DFT results

Crystal	Space group	Method	Result
ordered In$_{0.125}$Ga$_{0.875}$As	F$\bar{4}$3m	r2SCAN shifted to the HSE06 gap	n(0) 3.31; high-frequency dielectric constant ε$_∞$ 10.9; refractive index at a wavelength of 589 nm 3.79; energy at which direct absorption first reaches 1 per micrometre 1.11 eV; computed optical absorption onset relative to E$_g$ 0.05 eV; energy at which direct absorption first reaches 10 per micrometre 2.49 eV
NaAgBi2S4	I-4m2	r2SCAN shifted to the HSE06 gap	n(0) 3.96; high-frequency dielectric constant ε$_∞$ 15.7; refractive index at a wavelength of 589 nm 4.18; long-wavelength birefringence 0.933; optical birefringence at 589 nm 0.714; energy at which direct absorption first reaches 1 per micrometre 0.96 eV
C$_4$H$_{20}$MnN$_2$O$_{10}$S$_2$	P$\bar{1}$	r2SCAN+U+rVV10 shifted to the HSE06 gap	n(0) 1.61; high-frequency dielectric constant ε$_∞$ 2.58; refractive index at a wavelength of 589 nm 1.62; long-wavelength birefringence 0.052; optical birefringence at 589 nm 0.055; Abbe number V$_d$ 61
LiMg$_4$Ru$_2$H$_{13}$	P6$_3$/mmc	r2SCAN shifted to the HSE06 gap	n(0) 2.07; high-frequency dielectric constant ε$_∞$ 4.27; refractive index at a wavelength of 589 nm 2.12; long-wavelength birefringence 0.053; optical birefringence at 589 nm 0.059; Abbe number V$_d$ 31
NaAgCuF$_6$	P4$_2$nm	r2SCAN shifted to the HSE06 gap	n(0) 1.92; high-frequency dielectric constant ε$_∞$ 3.68; refractive index at a wavelength of 589 nm 2.19; long-wavelength birefringence 0.012; optical birefringence at 589 nm 0.038; energy at which direct absorption first reaches 1 per micrometre 2.28 eV
C8H10K2O10	P21/c	r2SCAN+rVV10 shifted to the HSE06 gap	n(0) 1.59; high-frequency dielectric constant ε$_∞$ 2.53; refractive index at a wavelength of 589 nm 1.60; long-wavelength birefringence 0.119; optical birefringence at 589 nm 0.126; Abbe number V$_d$ 63
Ra$_2$Cu$_2$O$_3$	C2/m	r2SCAN shifted to the HSE06 gap	n(0) 1.96; high-frequency dielectric constant ε$_∞$ 3.82; refractive index at a wavelength of 589 nm 2.02; long-wavelength birefringence 0.024; optical birefringence at 589 nm 0.032; Abbe number V$_d$ 19
Cs$_4$PbO$_4$	P2$_1$/c	r2SCAN+rVV10 shifted to the HSE06 gap	n(0) 1.86; high-frequency dielectric constant ε$_∞$ 3.46; refractive index at a wavelength of 589 nm 1.92; long-wavelength birefringence 0.025; optical birefringence at 589 nm 0.028; Abbe number V$_d$ 17
AgPuTe2	P-421m	r2SCAN+rVV10 shifted to the HSE06 gap	n(0) 3.10; high-frequency dielectric constant ε$_∞$ 9.63; refractive index at a wavelength of 589 nm 3.16; long-wavelength birefringence 0.047; optical birefringence at 589 nm 0.419; energy at which direct absorption first reaches 1 per micrometre 1.50 eV
K3NbF8	P63mc	r2SCAN shifted to the HSE06 gap	n(0) 1.50; high-frequency dielectric constant ε$_∞$ 2.26; refractive index at a wavelength of 589 nm 1.52; long-wavelength birefringence 0.009; optical birefringence at 589 nm 0.009; Abbe number V$_d$ 67
Na2BaH4	Cmcm	r2SCAN+rVV10 shifted to the HSE06 gap	n(0) 1.80; high-frequency dielectric constant ε$_∞$ 3.24; refractive index at a wavelength of 589 nm 1.86; long-wavelength birefringence 0.048; optical birefringence at 589 nm 0.052; Abbe number V$_d$ 17
sodium silver manganese fluoride Na2AgMnF8	No. 65	r2SCAN+U shifted to the HSE06 gap	n(0) 1.60; high-frequency dielectric constant ε$_∞$ 2.55; refractive index at a wavelength of 589 nm 1.64; long-wavelength birefringence 0.185; optical birefringence at 589 nm 0.249; Abbe number V$_d$ 12
V$_2$O$_3$F$_3$	C2	r2SCAN+U shifted to the HSE06 gap	n(0) 2.19; high-frequency dielectric constant ε$_∞$ 4.82; refractive index at a wavelength of 589 nm 2.34; long-wavelength birefringence 0.721; optical birefringence at 589 nm 0.869; Abbe number V$_d$ 10
Bi(HF)(BF$_4$)$_2$F	P2$_1$/m	r2SCAN shifted to the HSE06 gap + spin-orbit coupling	n(0) 1.51; high-frequency dielectric constant ε$_∞$ 2.29; refractive index at a wavelength of 589 nm 1.53; long-wavelength birefringence 0.012; optical birefringence at 589 nm 0.013; Abbe number V$_d$ 51
Al(SeO$_4$)F	C2/c	r2SCAN shifted to the HSE06 gap	n(0) 1.65; high-frequency dielectric constant ε$_∞$ 2.72; refractive index at a wavelength of 589 nm 1.67; long-wavelength birefringence 0.009; optical birefringence at 589 nm 0.009; Abbe number V$_d$ 62
K$_2$SeS$_2$	Cmc2$_1$	r2SCAN+rVV10 shifted to the HSE06 gap	n(0) 2.17; high-frequency dielectric constant ε$_∞$ 4.71; refractive index at a wavelength of 589 nm 2.44; long-wavelength birefringence 0.539; optical birefringence at 589 nm 0.802; energy at which direct absorption first reaches 1 per micrometre 2.05 eV
InB$_3$O$_6$	C2	r2SCAN shifted to the HSE06 gap	n(0) 1.60; high-frequency dielectric constant ε$_∞$ 2.57; refractive index at a wavelength of 589 nm 1.62; long-wavelength birefringence 0.095; optical birefringence at 589 nm 0.099; Abbe number V$_d$ 60
Y$_2$MoSiO$_8$	I$\bar{4}$	r2SCAN shifted to the HSE06 gap	n(0) 2.07; high-frequency dielectric constant ε$_∞$ 4.28; refractive index at a wavelength of 589 nm 2.12; long-wavelength birefringence 0.102; optical birefringence at 589 nm 0.120; Abbe number V$_d$ 25
C$_{15}$H$_{15}$Cl$_5$Cu$_5$N$_3$S$_3$	Cm	r2SCAN+rVV10 shifted to the HSE06 gap	n(0) 2.05; high-frequency dielectric constant ε$_∞$ 4.21; refractive index at a wavelength of 589 nm 2.21; long-wavelength birefringence 0.270; optical birefringence at 589 nm 0.355; energy at which direct absorption first reaches 1 per micrometre 2.70 eV
Cs2KNbBr6	C2/m	r2SCAN+rVV10 shifted to the HSE06 gap	n(0) 1.79; high-frequency dielectric constant ε$_∞$ 3.22; refractive index at a wavelength of 589 nm 1.72; long-wavelength birefringence 0.005; optical birefringence at 589 nm 0.072; energy at which direct absorption first reaches 1 per micrometre 1.75 eV
Li$_2$CaUF$_8$	I$\bar{4}$	r2SCAN+U shifted to the HSE06 gap	n(0) 1.51; high-frequency dielectric constant ε$_∞$ 2.28; refractive index at a wavelength of 589 nm 1.52; long-wavelength birefringence 0.026; optical birefringence at 589 nm 0.028; Abbe number V$_d$ 76
Rb$_2$NiP$_2$	Cmcm	r2SCAN+rVV10 shifted to the HSE06 gap	n(0) 2.54; high-frequency dielectric constant ε$_∞$ 6.45; refractive index at a wavelength of 589 nm 3.05; long-wavelength birefringence 0.338; optical birefringence at 589 nm 0.739; energy at which direct absorption first reaches 1 per micrometre 2.28 eV
Ba4FeNbO8	P21/c	r2SCAN+U shifted to the HSE06 gap	n(0) 1.99; high-frequency dielectric constant ε$_∞$ 3.96; refractive index at a wavelength of 589 nm 2.04; long-wavelength birefringence 0.026; optical birefringence at 589 nm 0.029; Abbe number V$_d$ 29
BaCuScSe$_3$	P2$_1$/m	r2SCAN+rVV10 shifted to the HSE06 gap	n(0) 2.65; high-frequency dielectric constant ε$_∞$ 7.03; refractive index at a wavelength of 589 nm 2.98; long-wavelength birefringence 0.169; optical birefringence at 589 nm 0.335; energy at which direct absorption first reaches 1 per micrometre 2.09 eV